DFT results

Task: estimate the r2SCAN result for ordered In1.5Al0.5O3 [R-3].
Answer: average static dielectric constant 10.6, mean polar optical phonon energy 75 meV and mean phonon energy 46 meV